According to r2SCAN, MgCuP₄O₁₂ (#15) (300 K) has a median free path (heat carriers) of 17 nm, a median speed (heat carriers) of 3.2 km/s and a median lifetime (heat carriers) of 4.8 ps.
According to r2SCAN, TiMgBi₂O₆ (#14) has a nearest neighbours (Ti–O) of 1.98 Å, a nearest neighbours (Mg–O) of 2.08 Å and a nearest neighbours (Bi–O) of 2.27 Å.
At the HSE06+SOC level, electron carriers in red lead (Pb₃O₄) shows a Seebeck coefficient at 900 K (doping 1e+18 per cm³) of -512 μV/K, a Seebeck coefficient at 900 K (doping 1e+19 per cm³) of -317 μV/K and a Seebeck coefficient at 900 K (doping 1e+20 per cm³) of -141 μV/K.
According to PBEsol+DMFT, C15b Ni₄MgCa has a largest lasting moment of a d shell in the paramagnet of 0.139 μB, a largest instantaneous moment of a d shell of 0.962 μB and a mass enhancement of the quasiparticles of 1.633.
At the r2SCAN level, ZnSc4Se2S (P2/m) shows a unscreened plasma energy of free electrons of 2.79 eV, a least unscreened plasma energy over polarisations of 2.48 eV, a lowest plasmon of 17.77 eV, a plasmonic quality −ε1/ε2 at 633 nm of 0.08, a sunlight absorbed by an opaque piece of 52 % and a daylight through a 10 nm film of 44 %.
According to r2SCAN+rVV10, Sn₃AsTe₂ (#139) has a colour CIELAB (L*) of 89, a colour CIELAB (a*) of 2, a colour CIELAB (b*) of 2 and a colour CIELAB (C*) of 3.
According to HSE06, CsRbLi2Cd2Te4 (C222) has a hole mass (harmonic mean over directions) of 0.516 m_e, a shear modulus (Hill average) of 10.15 GPa, a Young's modulus (Hill average) of 25.69 GPa, an energy of mixing from CsLiCdTe2 and RbLiCdTe2 in the I-4m2 structure of 1.329 meV/atom, a Poisson's ratio (Hill average) of 0.266 and a longitudinal speed of sound in a polycrystal of 2.587 km/s.
According to r2SCAN, CoMn₃V₄ (#47) has a log moment slope with log volume of 2.96 and a hydrostatic bulk modulus of 91.7 GPa.
At the r2SCAN level, Fe₄Ti₃Ge₂Si₂ (#71) shows an energy of formation of -0.5 eV/atom.
According to r2SCAN+rVV10, RuLi₂Br₆ (#162) has a field gradient Vzz (Li) of 0.00 ×10²¹ V/m², a field gradient Vzz (Ru) of 20.0 ×10²¹ V/m², a field gradient's asymmetry (Ru) of 0.02, a quadrupole coupling size (Ru) of 223 MHz, a highest NQR line (Ru) of 66.8 MHz and a field gradient Vzz (Br) of 35.4 ×10²¹ V/m².
At the HSE06+D3(BJ) level, Hg2SbI2 (P-1) shows a bulk modulus of 17 GPa.
At the r2SCAN level, a neutral sulfur vacancy (V_S) in La₂O₆S (#15) (at the S-rich extreme) shows a change of net moment of 0.0 μB.